{"formula": "trigonal Zr2PdLi3Al2", "sg": "P3m1", "case": "on the lattice of Zr2PdCu3Al2", "xc": "HSEsol", "theoretical bandgap [eV]": 0.0}
{"formula": "orthorhombic BaBiO2I", "sg": "Cmcm", "xc": "DFT-r2SCAN", "theoretical bandgap [eV]": 3.4}